We ran r2SCAN on MgCu2In [P63/mmc] and found that its electrons per atom (filled shells, Cu 3d) is 9.8, its band centre from the Fermi level (filled shells, Cu 3d) is -3.22 eV, its electrons per atom (filled shells, In 5s) is 1.5, its band centre from the Fermi level (filled shells, In 5s) is -5.86 eV, its electrons per atom (filled shells, In 5p) is 2.9 and its band centre from the Fermi level (filled shells, In 5p) is -3.09 eV. When Ga2Se3 (010) deposited on AlInP2 (100) [zincblende (110)] is calculated with r2SCAN+rVV10, the work of separation is 1.40 J/m², the shortest distance across is 2.32 Å and the interface dipole is -0.520 eV.